DFT results

1. C14H13N5O5 in P-1, S on O's site, site 2i at 0.35 0.43 0.18, in equilibrium with the phases into which the crystal would decompose: r2SCAN+rVV10 with HSE06 band edges (remark: Its formation energy is below zero at every Fermi level, so either the crystal takes up this defect in bulk, or a competing phase that would limit it isn't listed) formation energy with Fermi level in mid gap -0.48 eV
2. ordered Hg0.25Cd0.75Se in Pmn2_1, orthorhombic, Se antisite on the Cd site, 2a (0, 0.83, 0.5), allowed μi giving the lowest defect ΔHf: r2SCAN+rVV10 with HSE06 band edges formation energy with Fermi level in mid gap 1.34 eV
3. Ag2InGaO4 in P-3m1, Ag on In's site, in equilibrium with the phases into which the crystal would decompose: r2SCAN with HSE06 band edges formation energy with Fermi level in mid gap 1.05 eV
4. Sr2SnO4 in Cmce, Sr vacancy, in the growth that favours it most: r2SCAN with HSE06 band edges formation energy with Fermi level in mid gap 1.87 eV
5. tetradymite-type Sb2SeTe2 in R-3m, rhombohedral, substitutional F on the Se site, Δμ at the growth limit of lowest defect ΔHf: r2SCAN+rVV10 with HSE06 band edges (remark: further charges may be stable) formation energy with Fermi level in mid gap 0.96 eV
6. 1T-zirconium(IV) sulfide, substitutional Ni on the Zr site, Δμ at the growth limit of lowest defect ΔHf: r2SCAN+rVV10 with HSE06 band edges (remark: further charges may be stable) formation energy with Fermi level in mid gap 1.87 eV
7. rubidium phosphinate in Pnma, orthorhombic, native H interstitial, equilibrated with the crystal's decomposition phases: r2SCAN with HSE06 band edges formation energy with Fermi level in mid gap 0.84 eV
8. Lu2Ti4O11 in C2/c, N on O's site, site 4e at 0 0.68 0.25, in the growth that favours it most: r2SCAN with HSE06 band edges (remark: further charges may be stable) formation energy with Fermi level in mid gap 1.83 eV
9. vanadia in Cc, monoclinic, vacant O site, 4a (0.52, 0.16, 0.02), allowed μi giving the lowest defect ΔHf: r2SCAN with HSE06 band edges (remark: further charges may be stable) formation energy with Fermi level in mid gap -1.16 eV
10. CuAlTeS in Cc, S vacancy, in the growth that favours it most: r2SCAN with HSE06 band edges formation energy with Fermi level in mid gap 1.94 eV
11. Ba2CaC6O6N6 in R-3, interstitial H, in the growth that favours it most: r2SCAN with HSE06 band edges formation energy with Fermi level in mid gap 1.04 eV
12. As2SSe2 in C2/m, monoclinic, substitutional F on the S site, Δμ at the growth limit of lowest defect ΔHf: r2SCAN+rVV10 with HSE06 band edges formation energy with Fermi level in mid gap 0.48 eV
13. GaN3Sr3 in P6_3/m, hexagonal, vacant N site, Δμ at the growth limit of lowest defect ΔHf: r2SCAN with HSE06 band edges (remark: further charges may be stable) formation energy with Fermi level in mid gap -0.51 eV
14. platinum(IV) sulfide in R-3m, rhombohedral, substitutional F on the S site, Δμ at the growth limit of lowest defect ΔHf: r2SCAN+rVV10 with HSE06 band edges formation energy with Fermi level in mid gap 1.08 eV
15. AlLa3O6 in Cmc2_1, orthorhombic, native Al interstitial, Δμ at the growth limit of lowest defect ΔHf: r2SCAN with HSE06 band edges (remark: further charges may be stable) formation energy with Fermi level in mid gap 0.43 eV
16. AgCaS3Sc in P2_1/m, monoclinic, substitutional Ho on the Ca site, Δμ at the growth limit of lowest defect ΔHf: r2SCAN with HSE06 band edges formation energy with Fermi level in mid gap 0.44 eV
17. InSiTe3 in P-31m, trigonal, H interstitial defect, Δμ at the growth limit of lowest defect ΔHf: r2SCAN+rVV10 with HSE06 band edges formation energy with Fermi level in mid gap 1.38 eV
18. NaO4RhZr in Imma, orthorhombic, vacant O site, 8h position, fractional coordinates 0, 0.05, 0.25, optimal growth conditions for forming this defect: r2SCAN with HSE06 band edges (remark: further charges may be stable) formation energy with Fermi level in mid gap 2.02 eV
19. BSe3Tl3 in P2_1/m, monoclinic, substitutional Si on the B site, Δμ at the growth limit of lowest defect ΔHf: r2SCAN+rVV10 with HSE06 band edges formation energy with Fermi level in mid gap 1.31 eV
20. LiNbO3-type magnesium metatitanate in R3c, rhombohedral, substitutional Al on the Mg site, Δμ at the growth limit of lowest defect ΔHf: r2SCAN with HSE06 band edges (remark: further charges may be stable) formation energy with Fermi level in mid gap -1.05 eV
21. AlBeLa3S7 in P6_3, hexagonal, substitutional N on the S site, 6c position, (x, y, z) = (0.08, 0.22, 0.55), growth chemical potentials minimizing the defect's E_form: r2SCAN with HSE06 band edges formation energy with Fermi level in mid gap 2.14 eV
22. niobium(IV) iodide in Cmc2_1, orthorhombic, vacant Nb site, equilibrated with the crystal's decomposition phases: r2SCAN+rVV10 with HSE06 band edges (remark: further charges may be stable) formation energy with Fermi level in mid gap 2.35 eV
23. CuGaO3SSr2 in P4/nmm, tetragonal, substitutional F on the S site, Δμ at the growth limit of lowest defect ΔHf: r2SCAN with HSE06 band edges (remark: further charges may be stable) formation energy with Fermi level in mid gap 1.94 eV
24. AgInMg2Te4 in I-42m, tetragonal, substitutional Al on the Mg site, Δμ at the growth limit of lowest defect ΔHf: r2SCAN+rVV10 with HSE06 band edges (remark: further charges may be stable) formation energy with Fermi level in mid gap 0.22 eV
25. CuS3Sb in R-3, rhombohedral, native S interstitial, Δμ at the growth limit of lowest defect ΔHf: r2SCAN+rVV10 with HSE06 band edges (remark: further charges may be stable) formation energy with Fermi level in mid gap 1.28 eV
26. Cd2OSe in I-42d, tetragonal, substitutional In on the Cd site, Δμ at the growth limit of lowest defect ΔHf: r2SCAN with HSE06 band edges (remark: further charges may be stable) formation energy with Fermi level in mid gap -0.38 eV
27. Mg5Se4S in Immm, Se vacancy, site 4j at 0.5 0 0.3, in the growth that favours it most: r2SCAN with HSE06 band edges (remark: further charges may be stable) formation energy with Fermi level in mid gap 0.10 eV
28. ordered In0.5Al0.5Sb in I-42d, tetragonal, vacant In site, Δμ at the growth limit of lowest defect ΔHf: r2SCAN+rVV10 with HSE06 band edges formation energy with Fermi level in mid gap 2.15 eV
29. AgCdCuS4Si in I-4, tetragonal, vacant S site, Δμ at the growth limit of lowest defect ΔHf: r2SCAN with HSE06 band edges formation energy with Fermi level in mid gap 1.81 eV
30. ordered Mg0.5Cd0.5Te in Cm, monoclinic, substitutional Li on the Mg site, 2a (0.25, 0, 0.75), allowed μi giving the lowest defect ΔHf: r2SCAN+rVV10 with HSE06 band edges formation energy with Fermi level in mid gap 0.20 eV
31. barium zinc fluoride in Cmc2_1, orthorhombic, substitutional Li on the Zn site, Δμ at the growth limit of lowest defect ΔHf: r2SCAN with HSE06 band edges (remark: further charges may be stable) formation energy with Fermi level in mid gap -1.33 eV
32. lithium orthoantimonate in P2/c, monoclinic, Sb antisite on the Li site, Wyck. 2e, frac. coords 0 0.07 0.25, defect's lowest-energy growth limit: r2SCAN with HSE06 band edges (remark: further charges may be stable) formation energy with Fermi level in mid gap 1.36 eV